{"formula": "monoclinic ScBiPo3", "sg": "C2/m, monoclinic", "xc": "r2SCAN", "high-frequency dielectric constant": 19.48}
{"formula": "rhombohedral TeO3", "sg": "R-3c, rhombohedral", "xc": "r2SCAN", "high-frequency dielectric constant": 4.54, "lowest optical phonon frequency ω_opt(Γ) [1/cm]": 227, "maximum zone-center phonon frequency with LO-TO splitting [1/cm]": 873}
{"formula": "monoclinic SrAcAlO4", "sg": "C2/m, monoclinic", "xc": "r2SCAN", "high-frequency dielectric constant": 3.86, "lowest optical phonon frequency ω_opt(Γ) [1/cm]": 93, "maximum zone-center phonon frequency with LO-TO splitting [1/cm]": 676, "average frequency ω_avg of the polar lattice vibrations [1/cm]": 224}
{"formula": "tetragonal Ba3Zr2Te2S5", "sg": "I4/mmm, tetragonal", "xc": "r2SCAN", "high-frequency dielectric constant": 8.63}
{"formula": "triclinic V4MoO13", "sg": "P1, triclinic", "xc": "r2SCAN", "high-frequency dielectric constant": 5.16, "lowest optical phonon frequency [1/cm]": 56, "maximum zone-center phonon frequency with LO-TO splitting [1/cm]": 1090, "largest principal refractive index": 2.43, "largest principal value of Z*(V) [e]": 8.70}
{"formula": "tetragonal KNaAg2Cl4", "sg": "P4/mmm, tetragonal", "xc": "r2SCAN", "high-frequency dielectric constant": 3.36, "lowest optical phonon frequency [1/cm]": 34, "maximum zone-center phonon frequency with LO-TO splitting [1/cm]": 286, "ν(Ag) for oscillation in unison with its own images [1/cm]": 44}
{"formula": "rhombohedral Na4CaBi2", "sg": "R-3m, rhombohedral", "xc": "r2SCAN", "high-frequency dielectric constant": 9.98}
{"formula": "triclinic Sr2Re3O12Cl", "sg": "P-1, triclinic", "xc": "r2SCAN", "high-frequency dielectric constant": 2.63, "lowest optical phonon frequency ω_opt(Γ) [1/cm]": 30, "maximum zone-center phonon frequency with LO-TO splitting [1/cm]": 1025}
{"formula": "orthorhombic NaAlSiSe4", "sg": "I222, orthorhombic", "xc": "r2SCAN", "high-frequency dielectric constant": 4.74}
{"formula": "KBiHgSe3", "sg": "Cmcm", "xc": "r2SCAN", "high-frequency dielectric constant": 8.83}
{"formula": "layered perovskite RbLaTa2O7", "xc": "r2SCAN", "high-frequency dielectric constant": 3.85, "lowest optical phonon frequency [1/cm]": 38, "maximum zone-center phonon frequency with LO-TO splitting [1/cm]": 930, "largest principal refractive index": 2.01, "largest principal value of Z*(Ta) [e]": 6.54}
{"formula": "LiNpO4", "sg": "R-3m", "xc": "r2SCAN", "high-frequency dielectric constant": 8.10, "lowest optical phonon frequency [1/cm]": 104, "maximum zone-center phonon frequency with LO-TO splitting [1/cm]": 913, "ν(Li) for oscillation in unison with its own images [1/cm]": 213}
{"formula": "tetragonal NaMgPO4", "sg": "I-4, tetragonal", "xc": "r2SCAN", "high-frequency dielectric constant": 2.17, "lowest optical phonon frequency ω_opt(Γ) [1/cm]": 140, "maximum zone-center phonon frequency with LO-TO splitting [1/cm]": 1136}
{"formula": "tetragonal NaAgS", "sg": "P4/nmm, tetragonal", "xc": "r2SCAN", "high-frequency dielectric constant": 5.91, "lowest optical phonon frequency ω_opt(Γ) [1/cm]": 38, "maximum zone-center phonon frequency with LO-TO splitting [1/cm]": 273, "average frequency ω_avg of the polar lattice vibrations [1/cm]": 43}
{"formula": "BaGeP2S6", "sg": "Pc", "xc": "r2SCAN", "high-frequency dielectric constant": 5.29}
{"formula": "orthorhombic ZrBr2Cl2", "sg": "Cmmm, orthorhombic", "xc": "r2SCAN", "high-frequency dielectric constant": 3.83}